Calculated properties

| Crystal | Symmetry | Case | Theory | Remark | Result |
|---|---|---|---|---|---|
| La₃Ge₆N₁₁ | #100 | gap: HSE06, wavelength: 589, thickness: 500 | r2SCAN with independent particles and HSE06's gap, where absorption reaches 1 per μm | by direct transitions alone, 0.26 eV above the indirect gap | optical absorption edge taken at α = 1 μm⁻¹ 4.52 eV |
| Sc₃Au₂ | #127 | - | r²SCAN | - | imaginary part of the dielectric constant due to interband transitions at 0.5 eV 70; imaginary part of the dielectric constant due to interband transitions at 0.75 eV 47; imaginary part of the dielectric constant due to interband transitions at 1 eV 42; imaginary part of the dielectric constant due to interband transitions at 1.25 eV 36; imaginary part of the dielectric constant due to interband transitions at 1.5 eV 25; imaginary part of the dielectric constant due to interband transitions at 2 eV 12 |